Calculated properties

According to r2SCAN+rVV10, glassy C43H21Si36 (density 2.476 g/cm³) (remark: a learned potential made the glass) has a high-frequency dielectric constant ε∞ of 6.49 and a static dielectric constant (electronic + ionic) of 9.59. At the r2SCAN+rVV10 level, glassy In2O3–SnO2–ZnO–SiO2 (47.1 mol% In2O3, 26.5 mol% SnO2, 19.1 mol% ZnO, 7.4 mol% SiO2) (remark: a learned potential made the glass) shows a high-frequency dielectric constant ε∞ of 4.30 and a static dielectric constant (electronic + ionic) of 15.0. At the r2SCAN+rVV10 level, glassy SiO2–La2O3–TeO2 (38.7 mol% SiO2, 7.5 mol% La2O3, 53.8 mol% TeO2) (remark: a learned potential made the glass) shows a high-frequency dielectric constant ε∞ of 3.58 and a static dielectric constant (electronic + ionic) of 13.8. According to r2SCAN+rVV10, glassy SiO2–P2O5–Al2O3 (74.2 mol% SiO2, 15.7 mol% P2O5, 10.1 mol% Al2O3) (remark: a learned potential made the glass) has a high-frequency dielectric constant ε∞ of 2.19 and a static dielectric constant (electronic + ionic) of 4.13. According to r2SCAN+rVV10, glassy In2O3–SiO2–SnO2 (34.2 mol% In2O3, 34.9 mol% SiO2, 30.9 mol% SnO2) (remark: a learned potential made the glass) has a high-frequency dielectric constant ε∞ of 3.71 and a static dielectric constant (electronic + ionic) of 11.9. According to r2SCAN+rVV10, glassy ZrO2-HfO2-GeO2 (molar ratio 41:37:22) (remark: a learned potential made the glass) has a high-frequency dielectric constant ε∞ of 4.21 and a static dielectric constant (electronic + ionic) of 18.6. At the r2SCAN+rVV10 level, glassy B2O3–SiO2 (37.9 mol% B2O3, 62.1 mol% SiO2) (remark: a learned potential made the glass; the cells have voids) shows a high-frequency dielectric constant ε∞ of 2.10 and a static dielectric constant (electronic + ionic) of 3.50. At the r2SCAN+rVV10 level, glassy Ge14Se19S67 (at.%) (remark: a learned potential made the glass) shows a high-frequency dielectric constant ε∞ of 4.81 and a static dielectric constant (electronic + ionic) of 5.66. According to r2SCAN+rVV10, glassy Si0.93Al0.07O0.09N1.25 (remark: a learned potential made the glass) has a high-frequency dielectric constant ε∞ of 4.04 and a static dielectric constant (electronic + ionic) of 8.34. At the r2SCAN+rVV10 level, a-Hf0.56Al0.24Y0.2OxNy (N/(N+O) = 0.17) (remark: a learned potential made the glass) shows a high-frequency dielectric constant ε∞ of 4.39 and a static dielectric constant (electronic + ionic) of 19.1. At the r2SCAN+rVV10 level, glassy Ta2O5-Nb2O5 (molar ratio 56:44) (remark: a learned potential made the glass) shows a high-frequency dielectric constant ε∞ of 4.27 and a static dielectric constant (electronic + ionic) of 22.3. At the r2SCAN+rVV10 level, glassy ZnO–Ga2O3–SiO2–SnO2 (45.5 mol% ZnO, 13.6 mol% Ga2O3, 23.9 mol% SiO2, 17 mol% SnO2) (remark: a learned potential made the glass) shows a high-frequency dielectric constant ε∞ of 3.41 and a static dielectric constant (electronic + ionic) of 11.1. At the r2SCAN+rVV10 level, glassy Ta2O5–ZrO2–SiO2 (42.9 mol% Ta2O5, 45.7 mol% ZrO2, 11.4 mol% SiO2) (remark: a learned potential made the glass) shows a high-frequency dielectric constant ε∞ of 4.23 and a static dielectric constant (electronic + ionic) of 19.1. At the r2SCAN+rVV10 level, glassy ZnO-MgO (molar ratio 76:24) (remark: a learned potential made the glass) shows a high-frequency dielectric constant ε∞ of 3.90 and a static dielectric constant (electronic + ionic) of 11.4. According to r2SCAN+rVV10, glassy In2O3-Ga2O3-SnO2 (molar ratio 29.9:27.6:42.5) (remark: a learned potential made the glass) has a high-frequency dielectric constant ε∞ of 4.17 and a static dielectric constant (electronic + ionic) of 15.2. At the r2SCAN+rVV10 level, glassy HfO2–Ta2O5–Al2O3–ZrO2 (51.4 mol% HfO2, 21.5 mol% Ta2O5, 17.4 mol% Al2O3, 9.7 mol% ZrO2) (remark: a learned potential made the glass) shows a high-frequency dielectric constant ε∞ of 3.92 and a static dielectric constant (electronic + ionic) of 15.7.